| Formula | Space group | Method | Result |
|---|---|---|---|
| C₂H₇CuNO₆P₂ | No. 14 | r2SCAN+rVV10 | maximum local spin magnetic moment μ_spin within a sphere 0.69 μ_B; relative energy of the lowest-lying non-altermagnetic spin structure (lowest altermagnet taken as zero) -0.2 meV per magnetic atom |
| TiNb3S6 | P6322 | r²SCAN | maximum local spin magnetic moment μ_spin within a sphere 0.77 μ_B; relative energy of the lowest-lying non-altermagnetic spin structure (lowest altermagnet taken as zero) -119 meV per magnetic atom |
| K2SrPaSe4 | P2/m | r2SCAN+rVV10 | maximum local spin magnetic moment μ_spin within a sphere 0.98 μ_B |
| InY₅ | No. 65 | r²SCAN | maximum local spin magnetic moment μ_spin within a sphere 0.31 μ_B |
| Fe₂BiSr₃O₉ | No. 164 | r2SCAN+U | maximum local spin magnetic moment μ_spin within a sphere 3.72 μ_B |
| Rh₂CoMgC | No. 123 | r²SCAN | maximum local spin magnetic moment μ_spin within a sphere 1.34 μ_B |
| Fe₄MnZr₅ | No. 123 | r²SCAN | maximum local spin magnetic moment μ_spin within a sphere 3.67 μ_B |
| Ce₄CmO₁₀ | No. 139 | r²SCAN | maximum local spin magnetic moment μ_spin within a sphere 5.80 μ_B |
| ZnNi2AsO6 | P1 | r2SCAN+U | maximum local spin magnetic moment μ_spin within a sphere 1.64 μ_B |
| NbCrF₆ | No. 2 | r2SCAN+U | maximum local spin magnetic moment μ_spin within a sphere 3.12 μ_B |
| IrCaF₆ | No. 12 | r2SCAN+rVV10 | maximum local spin magnetic moment μ_spin within a sphere 0.50 μ_B |
| Na2Tc3O7 | P-1 | r²SCAN | maximum local spin magnetic moment μ_spin within a sphere 1.27 μ_B |